DFT results

Ca₂Bi₂O₂S₃ [C2/m] was studied in r2SCAN shifted to the HSE06 gap + spin-orbit coupling, where its refractive index extrapolated to infinite wavelength equals 2.85, its electronic dielectric constant equals 8.10, its refractive index at 589 nm equals 3.44, its Δn (long-wavelength limit) equals 0.766, its birefringence at 589 nm equals 1.448 and its direct absorption edge (α = 1 μm⁻¹) equals 1.83 eV.

Within r2SCAN+U shifted to the HSE06 gap, WO₂F [C2/c] is found to have a refractive index extrapolated to infinite wavelength of 2.62, an electronic dielectric constant of 6.87, a Δn (long-wavelength limit) of 1.186, a birefringence at 589 nm of 0.045, a direct absorption edge (α = 1 μm⁻¹) of 1.68 eV and a calculated optical absorption onset relative to Eg of 1.51 eV.

Within r2SCAN shifted to the HSE06 gap, Cs₃KCd₂Pb₂ [Pm] is found to have a refractive index extrapolated to infinite wavelength of 3.43, an electronic dielectric constant of 11.8, a refractive index at 589 nm of 3.59, a Δn (long-wavelength limit) of 0.798, a birefringence at 589 nm of 0.957 and a direct absorption edge (α = 1 μm⁻¹) of 0.68 eV.